Computed values

Compound; Symmetry; Method; Remark; Magnetic moment [μB/formula unit]
Cu15In8GaAl8S32; P-4, No. 81; r2SCANh; -; 0.00
MnFeGe; Cmcm, No. 63; HSE06; another spin order may be lower; 6.10
MgSn2; I4_1/amd, No. 141; r2SCAN; -; 0.00
Tl4WO5; I4, No. 79; r2SCAN; -; 0.00
Ag2VGaO4; C2/m; HSE06; -; 0.00
Li2Zn2Mo2O9; P-3c1; HSE06; -; 0.00
Ca2P2Se6; P21/c; r2SCAN; -; 0.00
KNaMoO4; P3m1, No. 156; HSE06; -; 0.00
Rb2UF6; P-62m; PBEsol+SOC; another spin order may be lower; 1.59
Ba2AgInTe3; Cmce; r2SCAN+rVV10; -; 0.00
T′-Nd2CuO4; I4/mmm; HSE06+D3; "in its own antiferromagnetic order; 4f moments left out"; 0.00
DyRu2SiC; Cmcm, No. 63; r2SCAN; 4f moments left out; 0.00
C4H12F2CuN20; P4nc, No. 104; HISS; another spin order may be lower; 1.00
Rb2MgSiS4; I-42m, No. 121; r2SCAN+rVV10; -; 0.00
YCr2ZrO6; P2_1, No. 4; r2SCAN; -; 0.00
D03-ordered triiron aluminide; -; PBEsol; -; 5.75
YPt2Ni; P4/mmm; WC; -; 0.39
Li2V3Si3O10; C2/c, No. 15; r2SCAN+U; the magnetic order is undecided; 3.00
RbCr8O16; P-1, No. 2; r2SCAN; another spin order may be lower; 17.0
Ir3Ge7-type molybdenum antimonide; -; r2SCAN; -; 0.00
TbAl4; Imma, No. 74; r2SCAN; other calculations of this phase find no net moment; 5.94
Co2CrVO8; Cm, No. 8; r2SCAN+U; -; 0.00
orthorhombic copper diselenide; -; r2SCAN; -; 0.00
indium monotelluride-II; -; r2SCAN+rVV10; -; 0.00
Cs2Ba2O3; R-3m, No. 166; r2SCAN; -; 0.00
Ni11BeGe4; I4_1/amd, No. 141; r2SCAN; -; 0.00
LaBeAl; P-6m2, No. 187; r2SCAN; -; 0.82
MoCd4; Im-3m, No. 229; PBEsol; another spin order may be lower; 2.19
MnSi(BO3)2; R-3, No. 148; r2SCAN+U; -; 0.00
TaNi3; Pmmn; r2SCAN; -; 0.00
Mn2VO3(PO4); Cm, No. 8; r2SCAN+U; -; 10.00
Cs2MnH3F3; Fmm2; PBEsol; another spin order may be lower; 3.00